Computed values

## γ-yttrium disilicate (space group P2₁/c), point defect F_O, site 4e at 0.29 0.55 0.14, in the growth that favours it most
r²SCAN with HSE06 band edges results
remark: further charges may be stable
charge-state +1 formation energy (EF at the VB maximum): -2.98 eV
charge-state 0 formation energy (EF at the VB maximum): 2.33 eV
charge-state -1 formation energy (EF at the VB maximum): 6.74 eV

## Ag₂MgGeO₄ (space group I-4), point defect Co_Mg, in equilibrium with the phases into which the crystal would decompose
r²SCAN with HSE06 band edges results
remark: further charges may be stable
charge-state +1 formation energy (EF at the VB maximum): -0.24 eV
charge-state 0 formation energy (EF at the VB maximum): 1.16 eV